optB88-vdW run on RbO3I (space group R3m) finished: unit-cell volume (hexagonal axes, Z = 3) = 276.4 Å³
r²SCAN run on Mg2CoZn2In (space group C2/m) finished: unit cell volume = 199.0 Å³, number of formula units Z = 2
WC run on BST50 (space group Fm-3m) finished: unit cell volume (40 atoms) = 490.3 Å³
PET-OMat-S (machine-learned potential) run on rubidium oxide (space group R-3m) finished: volume of the conventional unit cell (hexagonal axes, Z = 6) = 613.9 Å³
r²SCAN run on Li3AgPu2Se6 (space group C2/m) finished: conventional cell volume = 548.4 Å³, number of formula units Z = 2
r²SCAN run on calcium strontium orthosilicate (space group Pnma) finished: unit cell volume (Z = 4) = 364.0 Å³
GGA-PBE run on hexagonal praseodymium(III) oxide finished: volume of the unit cell (5 atoms) = 80.70 Å³
AM05 run on ZnGaSnBi2Sb (space group Imm2) finished: unit cell volume (Z = 2) = 400.5 Å³
r²SCAN run on potassium pyrosulfate (space group Imm2) finished: unit-cell volume (Z = 2) = 358.2 Å³
r²SCAN run on ZrICl (space group C2/m) finished: volume of the unit cell (Z = 4) = 341.9 Å³
GGA-PBE run on bcc Fe (space group Im-3m) finished: cell volume (2 atoms) = 22.91 Å³
GGA-PBEsol run on Re3Fe3Pd2 (space group Amm2) finished: volume of the unit cell (Z = 2) = 209.7 Å³